First-principles data

monoclinic Si2SeS3 (C2, No. 5) by r2SCANh => conventional cell volume 279.5 Å³, number of formula units Z 2, volume per atom 23.29 Å³
trigonal RbGeAs (P3m1, No. 156) by SCAN+rVV10 => cell volume 85.72 Å³, number of formula units Z 1
cubic Fe3IrN (Pm-3m, No. 221) by PBEsol => cell volume 53.11 Å³, number of formula units Z 1, volume per atom 10.62 Å³
tetragonal Sc3Ru2 (I4/mmm, No. 139) by r²SCAN => cell volume (Z = 2) 183.2 Å³